DFT results

BaSi [Pnma, no. 62]
functional: r²SCAN
energy above the convex hull: 11 meV per atom
cohesive energy: 3.87 eV per atom
total density of states (TDOS) at E_F: 0.18 per eV per atom
band-structure Sommerfeld coefficient γ_band: 0.84 mJ/(mol K²)
density: 4.39 g cm⁻³
measured: BaSi (Cmcm): density 4.433 g/cm³ (X-ray)

ZnPt2 [C2/m, no. 12]
functional: r²SCAN
energy above the convex hull: 17 meV per atom
cohesive energy: 4.71 eV per atom
total density of states (TDOS) at E_F: 0.52 per eV per atom
band-structure Sommerfeld coefficient γ_band: 3.69 mJ/(mol K²)
density: 17.21 g cm⁻³
spin-orbit-corrected formation energy per atom: -0.411 eV per atom

Ni6ZnGe [P-6m2]
functional: r²SCAN
energy above the convex hull: 22 meV per atom
cohesive energy: 4.32 eV per atom
total density of states (TDOS) at E_F: 0.71 per eV per atom
band-structure Sommerfeld coefficient γ_band: 13.44 mJ/(mol K²)
density: 9.22 g cm⁻³

CaSc2Pd9 [P4/mmm]
functional: r²SCAN
energy above the convex hull: 17 meV per atom
cohesive energy: 4.67 eV per atom
total density of states (TDOS) at E_F: 0.67 per eV per atom
band-structure Sommerfeld coefficient γ_band: 19.0 mJ/(mol K²)
density: 9.31 g cm⁻³

Pd4BaSi4 [I4/m, no. 87]
functional: r²SCAN
energy above the convex hull: 0.0 meV per atom
cohesive energy: 4.78 eV per atom
total density of states (TDOS) at E_F: 0.17 per eV per atom
band-structure Sommerfeld coefficient γ_band: 3.51 mJ/(mol K²)
density: 6.81 g cm⁻³

MnVAs2 [Pmc21, no. 26]
functional: r²SCAN
energy above the convex hull: 37 meV per atom
cohesive energy: 3.93 eV per atom
total density of states (TDOS) at E_F: 0.42 per eV per atom
band-structure Sommerfeld coefficient γ_band: 4.00 mJ/(mol K²)
density: 6.43 g cm⁻³

ordered Mg2.5Zn0.5Ga2 [P4/mmm, no. 123]
functional: r²SCAN
energy above the convex hull: 63 meV per atom
cohesive energy: 2.24 eV per atom
total density of states (TDOS) at E_F: 0.31 per eV per atom
band-structure Sommerfeld coefficient γ_band: 3.65 mJ/(mol K²)
density: 4.21 g cm⁻³

InAg2Mg5 [I4/mcm, no. 140]
functional: r²SCAN
energy above the convex hull: 49 meV per atom
cohesive energy: 2.20 eV per atom
total density of states (TDOS) at E_F: 0.26 per eV per atom
band-structure Sommerfeld coefficient γ_band: 4.96 mJ/(mol K²)
density: 4.47 g cm⁻³

Ni12LaB6 [Cmc21, no. 36]
functional: r²SCAN
energy above the convex hull: 0.0 meV per atom
cohesive energy: 5.51 eV per atom
total density of states (TDOS) at E_F: 0.43 per eV per atom
band-structure Sommerfeld coefficient γ_band: 19.2 mJ/(mol K²)
density: 7.81 g cm⁻³
measured: Ni12LaB6 (phase not stated): Sommerfeld coefficient 33.2 mJ/(mol K²) (fit below 4.5 K, specific heat)

MoW2Nb3 [Imma, no. 74]
functional: r²SCAN
energy above the convex hull: 17 meV per atom
cohesive energy: 6.88 eV per atom
total density of states (TDOS) at E_F: 0.56 per eV per atom
band-structure Sommerfeld coefficient γ_band: 7.92 mJ/(mol K²)
density: 12.26 g cm⁻³
spin-orbit-corrected formation energy per atom: -0.057 eV per atom

NiRh3B2 [Ibam]
functional: r²SCAN
energy above the convex hull: 35 meV per atom
cohesive energy: 5.84 eV per atom
total density of states (TDOS) at E_F: 0.58 per eV per atom
band-structure Sommerfeld coefficient γ_band: 8.16 mJ/(mol K²)
density: 9.52 g cm⁻³

ScHf6N8 [Fm-3m]
functional: r²SCAN
energy above the convex hull: 28 meV per atom
cohesive energy: 7.29 eV per atom
total density of states (TDOS) at E_F: 0.12 per eV per atom
band-structure Sommerfeld coefficient γ_band: 4.2 mJ/(mol K²)
density: 11.3 g cm⁻³
spin-orbit-corrected formation energy per atom: -1.921 eV per atom